With mBJ, we obtain for K<sub>4</sub>Cd<sub>4</sub>As<sub>2</sub>BiSb in I4mm (biaxially strained by -2.4% in the (110) plane) a theoretical bandgap of 0.7 eV. Calculations on HfNi<sub>6</sub>Sn in P4/mmm with HSE06 hybrid DFT yield a theoretical bandgap of 0.0 eV. With RPBE, we obtain for stannite-type Cu<sub>2</sub>CdSnSe<sub>4</sub> a theoretical bandgap of 0.0 eV. When it is measured, the band gap is 0.96 eV (tetragonal). With r²SCAN+U, we obtain for Mn<sub>2</sub>CrSbO<sub>6</sub> in P2<sub>1</sub>/c a theoretical bandgap of 2.4 eV.